K5AgO2S in P4/mmm
functional: r2SCAN+rVV10
cell volume V: 243.3 Å³
number of atoms in the cell: 9
volume per atom: 27.03 Å³